Calculated properties

| Compound | Space group | Functional | Shear modulus [GPa] | Young's modulus [GPa] | Poisson ratio | Density [g/cm³] | Hydrostatic bulk modulus [GPa] | Universal anisotropy index | experimental value |
|---|---|---|---|---|---|---|---|---|---|
| Ag2AuTe5 | C2/m | r²SCAN+rVV10 | 20.7 | 56.0 | 0.35 | 8.23 | 61.6 | 1.9 | - |
| LuFe2O4 | C2/m | r²SCAN+U | 63.1 | 168 | 0.33 | 6.76 | 167 | 0.18 | bulk modulus 132 GPa (M1 monoclinic C2/m, powder, 298 K, B0' fixed at 4, synchrotron XRD) |